Calculations on trigonal O6 Si2 Zr1 (P-31m, No. 162) with DFT (PBEsol) yield a formation energy of -3.02 eV per atom.
Calculations on orthorhombic Al3 Cs1 O20 P6 (Aea2, No. 41) with DFT (r2SCAN) yield a field gradient Vzz (Cs) of 4.58 ×10²¹ V/m², a field gradient's asymmetry (Cs) of 0.48, a quadrupole coupling size (Cs) of 0.380 MHz and a highest NQR line (Cs) of 0.079 MHz.
Calculations on orthorhombic Ag8 Sr3 (Immm, No. 71) with DFT (r2SCAN) yield a unscreened plasma energy of free electrons of 4.55 eV, a least unscreened plasma energy over polarisations of 3.81 eV, a lowest plasmon of 3.98 eV, a width of clear window above plasmon of 0.00 eV, a plasmonic quality −ε1/ε2 at 633 nm of 1.1 and a sunlight absorbed by an opaque piece of 30 %.
With r²SCAN with HSE06 band edges, we obtain for a nitrogen dopant on an oxygen site (N_O) in κ-Al2O3 (4a site at (0.02, 0.82, 0.13)) (remark: further charges may be stable) a zero phonon line (electron capture at charge 0) of 4.83 eV, a relaxation energy (electron capture at charge 0) of 1.62 eV, a mean phonon energy (electron capture at charge 0) of 81 meV, a lower bound on the Huang Rhys factor (electron capture at charge 0) of 20.1 and an emission peak if radiative (electron capture at charge 0) of 3.21 eV.
Calculations on orthorhombic Cs2 Pb1 Zn1 (Cmcm, No. 63) with DFT (r2SCAN) yield an electron mass (along c) of 0.19 m_e, an electron mass (along b) of 0.20 m_e and an electron mass (along a) of 0.21 m_e.
Calculations on a magnesium dopant on a copper site (Mg_Cu) (site 2 of 2) in trigonal Ag2 Al9 Cu2 Ni2 (P3m1, No. 156) (1-in-6 replacement) with hybrid DFT (HSE06) yield a substitution energy of 1.69 eV.
With r²SCAN+rVV10, we obtain for monoclinic C3H9NOSi (P2_1/c, No. 14) a calculated least direct gap of 4.72 eV.
With DFT (r2SCAN), we obtain for tetragonal Au1 In1 Sn2 (P4/mmm, No. 123) a lowest optical phonon at the zone centre (negative if imaginary) of 21.48 cm⁻¹.
With DFT (r2SCAN), we obtain for trigonal O6 Pt1 Ru1 Sr1 (P312, No. 149) an elastic constant (C11) of 209 GPa, an elastic constant (C12) of 129 GPa, an elastic constant (C13) of 63.7 GPa, an elastic constant (C33) of 98.5 GPa, an elastic constant (C44) of 33.7 GPa and an elastic constant (C15) of 11.4 GPa.
With DFT (LDA), we obtain for tetragonal Pt4 Se1 (P-42_1c, No. 114) a density of states within about 0.4 eV of the Fermi level of 0.626 states/eV per atom.
With DFT (r2SCAN), we obtain for CuBe2GaSe4 (I-42m) (at 600 K) a lattice thermal conductivity of 7.4 W/(m K), an isotopically pure lattice thermal conductivity of 7.5 W/(m K), a lattice thermal conductivity in 100 nm grains of 4.2 W/(m K), a lattice thermal diffusivity of 3.6 mm²/s, an isochoric heat capacity of 2.06 MJ/(m³ K) and a heat capacity weighted anharmonic linewidth percent of frequency of 2.3.
With BLYP, we obtain for a neutral chromium-on-arsenic antisite (Cr_As) in cubic As1 Cr3 (Pm-3n, No. 223) (cell size N_atoms = 32) a density of states within about 0.4 eV of the Fermi level of 0.919 states/eV per atom.
With r²SCAN with spin–orbit coupling, we obtain for tetragonal Ge1 Mn1 Ni14 (P4/mmm, No. 123) a spin magnetisation of 0.85 T.
With DFT (r2SCAN), we obtain for tetragonal Cu1 O6 Sr2 W1 (I4/m, No. 87) (T = 300 K) a median free path (heat carriers) of 9.8 nm, a median speed (heat carriers) of 2.4 km/s and a median lifetime (heat carriers) of 3.7 ps.
Calculations on Co2O(PO4) (C2/c) with hybrid DFT (HSE06) yield a sizes of the largest moments within atomic spheres (Co) of 3.03 μB.
Calculations on O vacancy in BaLa2PtO5 (P4/mbm) (site 2b at 0 0 0.5, in the growth that favours it most) with r²SCAN with HSE06 band edges (remark: further charges may be stable) yield a formation energy with Fermi level in mid gap of 1.94 eV.
Calculations on holes in the valence band of talc-1A (Mg3Si4O10(OH)2) with HSE06 with spin–orbit coupling (remark: The holes are so heavy that they may hop rather than move in bands, which the calculation assumes) yield a Seebeck coefficient at 300 K (doping 1e+18 per cm³) of 756 μV/K, a Seebeck coefficient at 300 K (doping 1e+19 per cm³) of 558 μV/K, a Seebeck coefficient at 300 K (doping 1e+20 per cm³) of 362 μV/K and a Seebeck coefficient at 300 K (doping 1e+21 per cm³) of 180 μV/K.
With DFT (r2SCAN), we obtain for the 99Ru Mössbauer effect in orthorhombic Al3 Ru1 (Cmcm, No. 63) an isomer shift against Ru metal (Ru) of -0.30 mm/s, a quadrupole coupling (Ru) of -0.49 mm/s, a field gradient Vzz (Ru) of -6.38 ×10²¹ V/m² and a field gradient's asymmetry (Ru) of 0.61.
Calculations on triclinic C22H40N4 (P-1, No. 2) with r²SCAN+rVV10 yield an energy above hull of 94 meV/atom, a cohesive energy of 4.41 eV/atom and a density of 1.17 g/cm³.
Calculations on tetragonal Ba2 Cu3 F2 O4 (I4/mmm, No. 139) with r²SCAN shifted to the HSE06 gap yield a refractive index at 589 nm (across c) of 2.27 and a refractive index at 589 nm (along c) of 1.76.
Calculations on rhombohedral Ca2 O6 Sb1 Y1 (R-3, No. 148) with DFT (r2SCAN) yield a mean phonon frequency (Ca) of 202 cm-1, a mean phonon frequency (Y) of 205 cm-1, a mean phonon frequency (Sb) of 248 cm-1 and a mean phonon frequency (O) of 411 cm-1.
Calculations on N on O's site in LaSb3O9 (Cmcm) (site 8f at 0 0.16 0.62) with r²SCAN with HSE06 band edges yield an emission width at 300 K (hole capture at charge -1) of 0.64 eV.
Calculations on tetragonal Mn1 Ni1 Ta2 (P4/mmm, No. 123) with DFT (PBEsol) yield a volume of 14.0 Å³ per atom.
Calculations on orthorhombic Ge1 Hf1 (Pnma, No. 62) with PET-MAD-S 1.6 (machine-learned potential) (remark: without LO-TO splitting) yield a highest zone-center phonon of 224 cm⁻¹.